Calculated properties

Within r²SCAN, Sr4PtTi3O12 (space group P4/m, #83) is found to have an average QTAIM atomic volume of Sr of 15.4 Å3, an average QTAIM atomic volume of Pt of 11.7 Å3, an average QTAIM atomic volume of Ti of 6.7 Å3 and an average QTAIM atomic volume of O of 12.2 Å3.